Calculated properties

PbGe3Se6 [Pm], +4.5% shear strain between [100] and [010] by HSE06 => density of electronic states g(E) within roughly 0.2 eV on either side of the Fermi level 0.216 states/eV per atom
Ca2MgPt2 [Immm] by r2SCAN => N(E_F) 0.41 per eV per atom
Cs2LiSiSe (001) surface [P-42m] by r²SCAN+rVV10 => semilocal ionisation potential IP = E_vac − E_V 1.57 eV, surface electron affinity χ from a semilocal functional -0.17 eV
Sr3CoRhO6 [C2/c], evaluated at temperature T = 300 K by r²SCAN+U => heat-carrier mean free path (median) 11 nm, κ-weighted median phonon speed 3.0 km/s, median lifetime of heat-carrying phonons 3.6 ps
V4Mn2Fe3 [P-3m1] by r2SCAN => bulk resistivity times mean free path along the axis where the product is largest 21.7 ×10⁻¹⁶ Ω m², transport spin polarisation 30 %
PbScPuO6 [P-31c] by r2SCAN => calculated E_gap 1.46 eV
MnNiP2 [Pmc21] by r2SCAN => EFG V_zz (Mn) -3.52 ×10²¹ V/m², EFG asymmetry parameter η at the Mn site 0.32, magnitude of e²qQ/h at the Mn site 28.1 MHz, highest zero-field quadrupole resonance frequency of the Mn nuclei 8.25 MHz, EFG V_zz (Ni) -1.13 ×10²¹ V/m², EFG asymmetry parameter η at the Ni site 0.40
Ca2YRuO6 [P21/c] by r2SCAN => largest sphere-integrated spin magnetisation 1.61 μ_B, energy of the most stable non-altermagnetic spin configuration with respect to the most stable altermagnetic one -0.3 meV per magnetic atom
La2NiMnO6 [P21/c], gap: own, wavelength: 413, thickness: 200 by r²SCAN+U => calculated absorption onset relative to the band gap 0.59 eV, optical constant n at 413 nm 2.28, 413 nm birefringence 0.064
Sr2Zn2Sn [C2/m] by r2SCAN => volume per atom 28.4 Å³/atom
Ba2CaBi2 [Cmc21], holes by HSE06+SOC => maximum power factor divided by relaxation time at 300 K 4.1 ×10¹⁰ W/(m K² s), maximum power factor divided by relaxation time at 600 K 9.9 ×10¹⁰ W/(m K² s), maximum power factor divided by relaxation time at 900 K 14 ×10¹⁰ W/(m K² s)
CaMg8Ni4 [I4/mmm] by r2SCAN => width of the hyperbolic frequency range 0.00 eV, mean imaginary part of the interband dielectric function from 800 to 2500 nm 33
Ag7Zn3Al2 [P-1] by r2SCAN => N(E_F) 0.24 per eV per atom
MgGeAs2(110) covered by Fe3Al(110) by r²SCAN+rVV10 (remark: this method failed a lab check: work of separation) => W_sep 2.19 J/m²
CuMg2GaSe4 [I-42m] by r²SCAN shifted to the HSE06 gap => calculated blueshift of the absorption onset from the bandgap 0.09 eV, threshold energy for direct absorption of 10 per micrometer 2.99 eV, α_dir(589 nm) 0.00 per μm, ideal solar cell efficiency for a 0.5 μm thick absorber with direct absorption only 16.0 %
Zn3P2 [Ia-3] by HSE06 => calculated E_gap 1.12 eV [experiment: Zn3P2 (P42/nmc): band gap = 1.5 eV (300 K, direct)]
Sr6Ga2RuO12 [C2/m] by r²SCAN shifted to the HSE06 gap => calculated blueshift of the absorption onset from the bandgap 0.05 eV, threshold energy for direct absorption of 10 per micrometer 1.17 eV, α_dir(589 nm) 11 per μm, ideal solar cell efficiency for a 0.5 μm thick absorber with direct absorption only 27.5 %
Ca2Ta2O7 [Cmc21] by r2SCAN => static relative permittivity 66.9 [experiment: Ca2Ta2O7 (monoclinic weberite polytype): static permittivity = 22.6 (ceramic, microwave frequency, corrected for porosity)]
Ba2(O2)F2 [P21/c] by r²SCAN shifted to the HSE06 gap => static refractive index n(0) 1.66, electronic contribution to the dielectric constant 2.74, optical constant n at 589 nm 1.67, zero-frequency electronic birefringence Δn(0) 0.066, 589 nm birefringence 0.072, V_d 52
Fm-3m BaO(100) on P212121 BaSiO3(001) by r²SCAN+rVV10 => W_sep 0.506 J/m², minimum distance across the interface d_min 2.66 Å, dipole potential step across the interface -0.479 eV
Ba2SnSbAs [P21/m], holes by HSE06+SOC => maximum power factor divided by relaxation time at 300 K 3.8 ×10¹⁰ W/(m K² s), maximum power factor divided by relaxation time at 600 K 9.1 ×10¹⁰ W/(m K² s), maximum power factor divided by relaxation time at 900 K 13 ×10¹⁰ W/(m K² s)
Mg4Au5Sb [P4/mmm] by r2SCAN => real permittivity ε′ at 633 nm -24, imaginary dielectric function ε_2(633 nm) 18
V6NiP [P-3] by HISS (remark: doubtful: it includes the strain energy of another functional's geometry) => energy relative to the ordered Pm-3 structure 3.770 meV per atom
YPtSb(110) covered by Hf3Si2(111) by r²SCAN+rVV10 (remark: this method failed a lab check: work of separation) => W_sep 2.49 J/m²
Sr3CoRu2O9 [P-3m1] by r²SCAN+U => average net Bader charge per Sr atom 1.65 e, average net Bader charge per Co atom 1.51 e, average net Bader charge per Ru atom 2.10 e, average net Bader charge per O atom -1.18 e
cubic CaSiO3 perovskite, -4.5% axial strain along [001] at fixed cross-section by PBEsol => hole effective mass m_h* harmonically averaged over directions 0.856 m₀, strain-induced change in total energy 25.72 meV per atom, applied uniaxial stress (σ > 0 for tension) -21.52 GPa
Hf3Os2GaBi [I4/mmm] by r2SCAN => calculated E_gap 0.00 eV
GaP(110) covered by Co2B(101) by r²SCAN+rVV10 => minimum distance across the interface d_min 2.11 Å, dipole potential step across the interface -0.167 eV
HfTe [I41md] by sX-LDA => calculated E_gap 0.00 eV
SrBiFeO4 [P21/m] by r²SCAN+U => net magnetization 0.00 μ_B/atom
SnGeSe3 [P21/c] by HSE06 => calculated E_gap 1.50 eV
C8H8Cl2O4S [P-1] by r2SCAN => non-SOC r2SCAN band gap 3.27 eV